Simulation summary

crystal	symmetry	system	method	remark	result
amorphous Si18Se74Te8	-	-	r²SCAN+rVV10	a learned potential made the glass	material density 3.943 g/cm^3; elastic modulus 13.019 GPa; mean coordination 2.373; average bond distance 2.350 Å; formation energy relative to the pure elements -0.179 eV/atom
klebelsbergite (Sb4O4(SO4)(OH)2)	-	N_O center, site 4a: 0.12 0.49 0.59	HSE	-	(0/+) level relative to the valence band maximum 0.59 eV; (0/+) level's depth below the conduction band minimum 4.06 eV; (-/0) level relative to the valence band maximum 0.84 eV; (-/0) level's depth below the conduction band minimum 3.81 eV
Mg3Pd2Al	Fd-3m, #227	-	r²SCAN	-	wavelength of the reflectance dip 740 nm; R at the reflectance dip 56 %
Ta6S	P-1, #2	-	r²SCAN	-	reflectance at 450 nm 54 %; reflectance at 550 nm 56 %; reflectance at 633 nm 57 %; reflectance at 650 nm 57 %
amorphous SiBOxNy (Si:B = 93:7, O:N = 21:79)	-	-	r²SCAN with HSE06's shift	a learned potential made the glass	calculated optical band gap E_g from the Tauc plot 4.733 eV; n (λ = 633 nm) 1.927
Sr6PdAg2	P21/c, #14	-	r²SCAN	-	nearest-neighbour Sr–Pd distance 2.97 Å; nearest-neighbour Sr–Ag distance 3.27 Å
AgVO2(SeO3)	Pbcm, #57	-	r²SCAN	-	D_calc 4.83 g/cm^3
BaAg2GeSe4	I222, #23	hole-type charge carriers	r²SCAN with spin–orbit coupling	The undoped crystal's own electrons and holes change the coefficient by 10 μV/K or more up to 10¹⁸ per cm³ at 600 K and up to 10¹⁹ at 900 K, and the second set's often at heavier doping and lower temperature too. Those values hang on the gap, and on giving electrons and holes the same relaxation time. r2SCAN usually makes a gap too narrow. HSE06 gives these bands a gap of 0.93 eV	maximum PF/τ at 300 K 2.6 ×10¹⁰ W/(m K² s); maximum PF/τ at 600 K 7.3 ×10¹⁰ W/(m K² s); maximum PF/τ at 900 K 13 ×10¹⁰ W/(m K² s)
K5Y2Si4O13F	P21/m, #11	Cl_O center, crystallographic site 2e, x/a = 0.72, y/b = 0.25, z/c = 0.49	r²SCAN with HSE06 band edges	-	(-/+) level relative to the valence band maximum 4.72 eV; (-/+) level's depth below the conduction band minimum 1.45 eV
RhPd3	Pm-3m	-	r²SCAN	-	orbital-resolved DOS at E_F for Rh 4d (eV⁻¹ per Rh atom) 1.96; orbital-resolved DOS at E_F for Pd 4d (eV⁻¹ per Pd atom) 1.03
Sr3WO6	R-3, #148	-	r²SCAN	-	electron mass m* in the basal (ab) plane 1.6 m0; electron mass parallel to the c-axis 1.8 m0
ScNb5Cu3	P4/nmm, #129	spin-orbit: if heavy	isotropic Eliashberg theory in r²SCAN	-	T_c (isotropic Migdal–Eliashberg) 7.9 K
KCN	C2/m, #12	-	an optimally tuned hybrid	-	calculated electronic band gap 6.04 eV
Ge2Te3	P-31m, #162	temperature: 600, bands: hse06, carriers: electrons, doping: 19	perturbation theory (r²SCAN)	-	high-frequency dielectric constant used as input to AMSET 11.6
Cs2WBr6	Fm-3m, #225	-	r²SCAN+U+rVV10	without LO-TO splitting	maximum zone-center phonon frequency (no LO-TO splitting) 209 cm⁻¹
HfRu4Sn3	I4/mmm	-	r²SCAN	-	orbital-resolved DOS at E_F for Hf 5d (eV⁻¹ per Hf atom) 0.11; orbital-resolved DOS at E_F for Ru 4d (eV⁻¹ per Ru atom) 0.31; orbital-resolved DOS at E_F for Sn 5s (eV⁻¹ per Sn atom) 0.033; orbital-resolved DOS at E_F for Sn 5p (eV⁻¹ per Sn atom) 0.047
Y3Pd12In	P4/mmm, #123	-	r²SCAN	-	mean atomic volume 16.9 Å3/atom
Ba2TiSnO6	Fm-3m, #225	at a pressure of 3 GPa	GGA-PBEsol	-	lowest zone-centre optic mode frequency (negative when imaginary) 124.0 cm⁻¹; directionally averaged lattice thermal conductivity κ_L at 300 K 8.149 W/(m·K); mean phonon thermal conductivity κ_ph at 300 K, excluding phonon-isotope scattering 8.237 W/(m·K)
MnSTe	F-43m	-	PET-OMat-S (machine-learned potential)	-	lowest zone-centre optic mode frequency (negative when imaginary) 105.0 cm⁻¹
VO2(M1)	P21/c	-	r²SCAN	-	max. atomic moment 0.86 μB; magnetic polarization J 0.40 T; energy of the lowest non-ferromagnetic order relative to the ferromagnetic state 49 meV per magnetic atom
GaS2BrO8	C2/m, #12	-	r²SCAN	-	calculated smallest valence-to-conduction band separation at the same k-point 2.79 eV
LaCo2BSi	I4mm, #107	-	GGA-PBEsol	-	mean atomic volume 14.4 Å3/atom
MgTl/ZrO2 stack	-	-	r²SCAN with HSE06 band edges	a learned potential made the glass; doubtful	Schottky barrier height for holes 4.309 eV
NiIrSe4	C2/m, #12	-	r²SCAN+rVV10	-	orbital-resolved DOS at E_F for Ni 3d (eV⁻¹ per Ni atom) 0.22; orbital-resolved DOS at E_F for Ir 5d (eV⁻¹ per Ir atom) 0.45; orbital-resolved DOS at E_F for Se 4p (eV⁻¹ per Se atom) 0.29